Computed values

r2SCAN gives the 193Ir Mössbauer resonance in Ga9Ir3Ca2 (space group C2/c) an average Mössbauer isomer shift (IS) referenced to iridium metal of -0.14 mm/s. r2SCAN gives the 193Ir Mössbauer resonance in Ir5Rh6Fe (space group Immm) an average Mössbauer isomer shift (IS) referenced to iridium metal of 0.53 mm/s. r2SCAN gives the 193Ir Mössbauer resonance in Ir2YGe4 (space group Pnma) an average Mössbauer isomer shift (IS) referenced to iridium metal of 0.14 mm/s. r2SCAN predicts that the 193Ir Mössbauer spectrum of Ir3Ga5 (space group P-4n2) has an average Mössbauer isomer shift (IS) referenced to iridium metal of -0.91 mm/s. r2SCAN predicts that the 193Ir Mössbauer resonance in IrTi (space group Cmcm) has an average Mössbauer isomer shift (IS) referenced to iridium metal of 1.52 mm/s. r2SCAN predicts that the 193Ir Mössbauer resonance in Ir6Fe5W (space group Immm) has an average Mössbauer isomer shift (IS) referenced to iridium metal of 0.58 mm/s. r2SCAN predicts that the 193Ir Mössbauer spectrum of La2Ir7 (space group P63/mmc) has an average Mössbauer isomer shift (IS) referenced to iridium metal of 0.91 mm/s. r2SCAN predicts that the 193Ir Mössbauer resonance in Ga3Ir4ScLa2 (space group P-4m2) has an average Mössbauer isomer shift (IS) referenced to iridium metal of 0.81 mm/s. r2SCAN predicts that the 193Ir Mössbauer resonance in Ir5Ta4Ti (space group P4/mmm) has an average Mössbauer isomer shift (IS) referenced to iridium metal of 0.99 mm/s. r2SCAN predicts that the 193Ir Mössbauer resonance in GaIr2 (space group P2/m) has an average Mössbauer isomer shift (IS) referenced to iridium metal of -0.57 mm/s. r2SCAN gives the 193Ir Mössbauer spectrum of Sr2Ir3Ga9 (space group C2/c) an average Mössbauer isomer shift (IS) referenced to iridium metal of -0.21 mm/s. r2SCAN predicts that the 193Ir Mössbauer resonance in Ir5Y6 (space group Immm) has an average Mössbauer isomer shift (IS) referenced to iridium metal of 1.64 mm/s. r2SCAN predicts that the 193Ir Mössbauer resonance in IrCoZr2Sb2 (space group Pm) has an average Mössbauer isomer shift (IS) referenced to iridium metal of 0.42 mm/s.